First-principles data

1. rhombohedral Hf2Cr3Si (R-3m): DFT-r2SCAN ΔE_hull 202 meV atom⁻¹, cohesive energy 4.83 eV per atom, Fermi-level density of states 0.83 per eV per atom, unrenormalized Sommerfeld coefficient γ_0 11.70 mJ/(mol K²), volumetric mass density 10.08 g/cc, E_form (SOC) -0.197 eV per atom